Simulation summary

r²SCAN+rVV10 run on HfSeS/GeSe heterobilayer finished: interface binding energy = 17.14 meV/Å^2, separation between the two sheets = 3.248 angstrom, interlayer dipole step = 0.132 eV
r²SCAN+rVV10 run on WTeS/MoTeSe heterobilayer finished: interface binding energy = 17.7 meV/Å^2, separation between the two sheets = 3.42 angstrom, interlayer dipole step = 0.0337 eV
r²SCAN+rVV10 run on ZrNBr/SnS heterobilayer finished: interface binding energy = 14.6 meV/Å^2, separation between the two sheets = 3.51 angstrom, interlayer dipole step = -0.0944 eV
r²SCAN+rVV10 run on ZrS2/ZrSe2 heterobilayer finished: interface binding energy = 13.7 meV/Å^2, separation between the two sheets = 3.34 angstrom, interlayer dipole step = 0.0132 eV
r²SCAN+rVV10 run on PtSeTe/HfSe2 heterobilayer (remark: unreliable, as it has next to no gap) finished: interface binding energy = 14.3 meV/Å^2, separation between the two sheets = 3.61 angstrom, interlayer dipole step = -0.150 eV
r²SCAN+rVV10 run on BiOBr/Bi2Se3 heterobilayer finished: interface binding energy = 11.82 meV/Å^2, separation between the two sheets = 3.435 angstrom
r²SCAN+rVV10 run on MoSeS/HfSe2 heterobilayer finished: interface binding energy = 15.6 meV/Å^2, separation between the two sheets = 3.41 angstrom, interlayer dipole step = 0.0129 eV
r²SCAN+rVV10 run on MgCl2 on Cu2WS4 finished: interface binding energy = 9.38 meV/Å^2, separation between the two sheets = 3.34 angstrom, interlayer dipole step = -0.0568 eV
r²SCAN+rVV10 run on ScOBr/ZrSSe heterobilayer finished: interface binding energy = 10.7 meV/Å^2, separation between the two sheets = 3.50 angstrom, interlayer dipole step = -0.0753 eV
r²SCAN+rVV10 run on Mo0.5W0.5Se2/WTeS heterobilayer finished: interface binding energy = 17.59 meV/Å^2, separation between the two sheets = 3.433 angstrom, interlayer dipole step = -0.041 eV
r²SCAN+rVV10 run on HfSSe/WSi2N4 heterobilayer finished: interface binding energy = 16.86 meV/Å^2, separation between the two sheets = 3.393 angstrom, interlayer dipole step = 0.12 eV
r²SCAN+rVV10 run on Sb2Te3 on PtSTe finished: interface binding energy = 15.39 meV/Å^2, separation between the two sheets = 3.706 angstrom, interlayer dipole step = 0.095 eV
r²SCAN+rVV10 run on MoSeTe/PtSTe heterobilayer finished: interface binding energy = 15.69 meV/Å^2, separation between the two sheets = 3.932 angstrom, interlayer dipole step = -0.079 eV
r²SCAN+rVV10 run on WSeS/MoS2 heterobilayer finished: interface binding energy = 17.7 meV/Å^2, separation between the two sheets = 3.39 angstrom, interlayer dipole step = -0.0195 eV
r²SCAN+rVV10 run on GaS on ZrSe2 finished: interface binding energy = 13.13 meV/Å^2, separation between the two sheets = 3.469 angstrom, interlayer dipole step = -0.091 eV
r²SCAN+rVV10 run on BiTeBr/Sb2Te3 heterobilayer (remark: unreliable, as it has next to no gap) finished: interface binding energy = 11.41 meV/Å^2, separation between the two sheets = 3.532 angstrom
r²SCAN+rVV10 run on PdSe2 on HfS2 finished: interface binding energy = 14.0 meV/Å^2, separation between the two sheets = 3.27 angstrom, interlayer dipole step = -0.0844 eV
r²SCAN+rVV10 run on GaSe on GeBi2Te4 finished: interface binding energy = 12.98 meV/Å^2, separation between the two sheets = 3.663 angstrom
r²SCAN+rVV10 run on WSeTe on BiTeI (remark: unreliable, as it has next to no gap) finished: interface binding energy = 13.46 meV/Å^2, separation between the two sheets = 3.824 angstrom, interlayer dipole step = -0.08 eV
r²SCAN+rVV10 run on BN/ZnPS3 heterobilayer finished: interface binding energy = 15.5 meV/Å^2, separation between the two sheets = 3.40 angstrom, interlayer dipole step = -0.110 eV
r²SCAN+rVV10 run on Bi2Te2Se/In2Se3-tet heterobilayer finished: interface binding energy = 12.80 meV/Å^2, separation between the two sheets = 3.566 angstrom
r²SCAN+rVV10 run on AlOCl/PtSTe heterobilayer finished: interface binding energy = 11.3 meV/Å^2, separation between the two sheets = 3.72 angstrom, interlayer dipole step = -0.126 eV
r²SCAN+rVV10 run on SiH/BiTeBr heterobilayer finished: interface binding energy = 6.95 meV/Å^2, separation between the two sheets = 2.71 angstrom
r²SCAN+rVV10 run on MoTe2/Mo0.75W0.25S2 heterobilayer finished: interface binding energy = 17.5 meV/Å^2, separation between the two sheets = 3.64 angstrom, interlayer dipole step = -0.105 eV
r²SCAN+rVV10 run on PtSeTe/HfS2 heterobilayer (remark: unreliable, as it has next to no gap) finished: interface binding energy = 14.35 meV/Å^2, separation between the two sheets = 3.543 angstrom, interlayer dipole step = -0.193 eV
r²SCAN+rVV10 run on HfS2 on MoSi2N4 finished: interface binding energy = 16.78 meV/Å^2, separation between the two sheets = 3.298 angstrom, interlayer dipole step = 0.102 eV
r²SCAN+rVV10 run on MoSi2N4/BiI3 heterobilayer finished: interface binding energy = 13.5 meV/Å^2, separation between the two sheets = 3.53 angstrom, interlayer dipole step = -0.0632 eV
r²SCAN+rVV10 run on WTe2/WSeTe heterobilayer finished: interface binding energy = 17.43 meV/Å^2, separation between the two sheets = 3.923 angstrom, interlayer dipole step = 0.036 eV
r²SCAN+rVV10 run on Bi2Te2S on WSe2 finished: interface binding energy = 15.42 meV/Å^2, separation between the two sheets = 3.634 angstrom
r²SCAN+rVV10 run on PtSTe on PtTeS (remark: unreliable, as it has next to no gap) finished: interface binding energy = 17.1 meV/Å^2, separation between the two sheets = 3.41 angstrom, interlayer dipole step = -0.660 eV